First-principles data

Calculations on K4SrU3O12(100) in Im-3m (outermost layer K4O2, subsurface O and, on the other side, outermost layer O, subsurface SrU3O8) with r2SCAN meta-GGA yield a mean surface energy of 0.70 J/m², a filled surface states above valence top of 0.22 eV and a mean tensile surface stress averaged over directions of 0.3 N/m.
With r2SCAN meta-GGA, we obtain for the (0001) surface of CaMgPt2Si2 in P-3m1 (ending in PtSi over Mg and, on the other side, ending in Ca over PtSi) a mean surface energy of 1.19 J/m² and a mean tensile surface stress averaged over directions of 0.1 N/m.
Calculations on ordered Mn2Ga0.5Al0.5(010) in P-1 (outermost layer Ga, subsurface Mn and, on the other side, outermost layer Mn, subsurface Mn and Al) with r2SCAN meta-GGA yield a mean surface energy of 1.76 J/m² and a mean tensile surface stress averaged over directions of 1.1 N/m.
Calculations on the (001) surface of CaIrSi3 in I4mm (ending in Ca over Si and, on the other side, ending in Ir over 2 Si) with r2SCAN meta-GGA yield a mean surface energy of 1.57 J/m² and a mean tensile surface stress averaged over directions of 1.1 N/m.
With r2SCAN meta-GGA, we obtain for ordered NiGe0.25Si0.75(001) in Pm (outermost layer Ge, subsurface Ni and, on the other side, outermost layer Si, subsurface Ni, Ni, Si and Si) a mean surface energy of 1.64 J/m² and a mean tensile surface stress averaged over directions of 0.8 N/m.
With r2SCAN meta-GGA, we obtain for NdCrOSe2(100) in C2/m (outermost layer Se, subsurface O and, on the other side, outermost layer Se, subsurface 2 Cr) a mean surface energy of 1.10 J/m² and a mean tensile surface stress averaged over directions of 0.9 N/m.
With r2SCAN meta-GGA, we obtain for LaIr3(0001) in R-3m (outermost layer Ir, subsurface La and, on the other side, outermost layer La, subsurface 3 Ir) a mean surface energy of 1.73 J/m² and a mean tensile surface stress averaged over directions of 3.6 N/m.
With r2SCAN meta-GGA, we obtain for the (0001) surface of Sr3Fe2RuO9 in P-3m1 (ending in Fe over SrO3 and, on the other side, ending in SrO3 over Ru) a mean surface energy of 1.48 J/m² and a mean tensile surface stress averaged over directions of -1.4 N/m.